Computed values

1. Ti4V3SbO18 in P1, gap: HSE06, wavelength: 248, period: 100, width: 30, height: 150: r²SCAN with the gap of HSE06, with independent particles index of refraction of the film at 248 nm 2.97, film extinction coefficient at 248 nm 1.67
2. Co2In3Sc3Zn in P-62m, #189, gap: HSE06, wavelength: 248, period: 100, width: 30, height: 150: r²SCAN, with independent particles index of refraction of the film at 248 nm 1.58, film extinction coefficient at 248 nm 2.46